r²SCAN gives Ge(TeO₃)₂ (space group No. 14) a temperature derivative of the conduction band minimum energy at 300 K without thermal expansion of -0.58 meV/K, a zero-point renormalization of the conduction band minimum at fixed lattice parameters of -303 meV and a phonon-induced CBM shift at T = 300 K in a fixed cell of -402 meV.